Simulation summary

Ga2Ti3O7 (gallium titanium oxide) [P21/m, no. 11]
functional: r2SCAN+U
unit cell volume (Z = 2): 327.4 Å³

Nb3GeC [Cmcm]
functional: r2SCAN
unit cell volume: 295.2 Å³
number of atoms in the cell: 20

SrScSb (strontium scandium antimonide) [I4/mmm, no. 139]
functional: r2SCAN
unit cell volume (12 atoms): 365.4 Å³

CSi6Sn [P-42m, no. 111]
functional: LDA
unit cell volume: 146.8 Å³
number of formula units Z: 1

Sr-Ca-Ga-Al compound SrCaGa3Al [P3m1, no. 156]
functional: r2SCAN
unit cell volume (6 atoms): 138.3 Å³

GeSnSr2Zn2 [P-6m2, no. 187]
functional: SCAN+rVV10
unit cell volume: 155.3 Å³
number of formula units Z: 1

Ti-Ta-In compound Ti3TaIn2 [P4/mmm, no. 123]
functional: LAK
unit cell volume: 116.4 Å³
number of formula units Z: 1
volume per atom: 19.40 Å³

As4CdSi2Zn [I-4, no. 82]
functional: BLYP
unit cell volume: 397.2 Å³
number of atoms in the cell: 16

AgHg2InS2Se2 [P1, no. 1]
functional: PET-OMat-S (machine-learned potential)
unit cell volume (Z = 2): 446.5 Å³

FrO6PuSb [C2/m, no. 12]
functional: r2SCAN
unit cell volume (Z = 4): 617.4 Å³

C9H3BCl4F2N2 [P-1, no. 2]
functional: PET-OMAD-S+D3(BJ) (machine-learned potential)
unit cell volume: 558.3 Å³
number of formula units Z: 2
volume per atom: 13.29 Å³

Br4Cl2GeRb2 [C2/m, no. 12]
functional: PBEsol
unit cell volume: 542.3 Å³
number of formula units Z: 2

MnTaO4 [P-1]
functional: r2SCAN
unit cell volume: 131.9 Å³
number of formula units Z: 2

LiCd2GaTe4 (lithium cadmium gallium telluride) [I-42m, no. 121]
functional: MACE-MPA-0+D3(BJ) (machine-learned potential)
unit cell volume: 510.8 Å³
number of formula units Z: 2

Ba2WO5 (barium tungsten oxide) [Pnma, no. 62]
functional: r2SCAN
unit cell volume: 490.9 Å³
number of formula units Z: 4

Mg2ZnCd3O6 (magnesium zinc cadmium oxide) [Cm, no. 8]
functional: PBEsol
unit cell volume (24 atoms): 332.6 Å³

BeZn4Se5 (beryllium zinc selenide) [R3m, no. 160]
functional: r2SCAN+D3(BJ)-ATM
unit cell volume (hexagonal axes, 30 atoms): 641.4 Å³
volume per atom: 21.38 Å³

Sr2AuAs (strontium gold arsenide) [Fm-3m, no. 225]
functional: r2SCAN+D3(BJ)
unit cell volume: 432.2 Å³
number of atoms in the cell: 16

Li2NbVSe4 (lithium niobium vanadium selenide) [P-6m2, no. 187]
functional: r2SCAN
unit cell volume (Z = 1): 141.5 Å³

YbZnSn [P63mc]
functional: MACE-MPA-0 (machine-learned potential)
unit cell volume: 140.0 Å³
number of atoms in the cell: 6

KNa2Au3P2 (potassium sodium gold phosphide) [R-3m, no. 166]
functional: SCAN
unit cell volume (hexagonal axes, Z = 3): 546.2 Å³
volume per atom: 22.76 Å³

La2AgGa3Al4 [P-4m2]
functional: r2SCAN
unit cell volume (Z = 1): 205.3 Å³

Ba6F6OSe2 [P-31m, no. 162]
functional: r2SCAN
unit cell volume (15 atoms): 367.7 Å³
volume per atom: 24.51 Å³

B2CNd [P42/mbc, no. 135]
functional: r2SCAN
unit cell volume: 378.2 Å³
number of formula units Z: 8
volume per atom: 11.82 Å³

Ti4ZnPt [Cmmm]
functional: SevenNet-l3i5 (machine-learned potential)
unit cell volume (12 atoms): 192.9 Å³

Ga3O4 (gallium oxide) [R-3m, no. 166]
functional: r2SCAN
unit cell volume (hexagonal axes): 250.5 Å³
number of formula units Z: 3

Ag2Pt2O7 (silver platinum oxide) [Fd-3m, no. 227]
functional: r2SCAN
unit cell volume: 1016 Å³
number of atoms in the cell: 88
volume per atom: 11.54 Å³

PuSn4Te5 [I4/mmm]
functional: r2SCAN+rVV10
unit cell volume (20 atoms): 641.8 Å³

GeMgS2 [P4/mmm, no. 123]
functional: PET-OMat-S (machine-learned potential)
unit cell volume: 76.19 Å³
number of atoms in the cell: 4

CdPb3S2SeTe [I4mm, no. 107]
functional: r2SCAN
unit cell volume: 916.4 Å³
number of atoms in the cell: 32

Y4CdS2 (yttrium cadmium sulfide) [Cmcm, no. 63]
functional: r2SCAN+rVV10
unit cell volume: 693.8 Å³
number of atoms in the cell: 28
volume per atom: 24.78 Å³

Sc-Ir-Co-In compound ScIrCoIn [I-4m2, no. 119]
functional: PET-OMat-S (machine-learned potential)
unit cell volume: 129.0 Å³
number of atoms in the cell: 8